First-principles data

With r²SCAN, we obtain for AcGeSbO6 in P-31c an occupation n_2p per O atom of 5.0 and a barycentre of the filled part of the O 2p band referenced to the valence band edge Ev of -1.92 eV.

Calculations on LiBiSeS in R3m with r²SCAN yield an occupation n_6s per Bi atom of 2.0, a barycentre of the filled part of the Bi 6s band referenced to the valence band edge Ev of -10.04 eV, an occupation n_6p per Bi atom of 2.2, an occupation n_4p per Se atom of 4.7, a barycentre of the filled part of the Se 4p band referenced to the valence band edge Ev of -2.11 eV and an occupation n_3p per S atom of 4.9.

Calculations on CaNb2F11 in Ibam with r²SCAN yield an occupation n_4d per Nb atom of 2.3, a normalized first moment of the occupied Nb 4d projected density of states about EF of -7.46 eV, an occupation n_2p per F atom of 5.5 and a normalized first moment of the occupied F 2p projected density of states about EF of -6.72 eV.

With r²SCAN+rVV10, we obtain for CaLa5S6 in C2/m an occupation n_5d per La atom of 2.1, an occupation n_4f per La atom of 0.2, a normalized first moment of the occupied La 4f projected density of states about EF of -2.69 eV, an occupation n_3p per S atom of 4.6 and a normalized first moment of the occupied S 3p projected density of states about EF of -4.61 eV.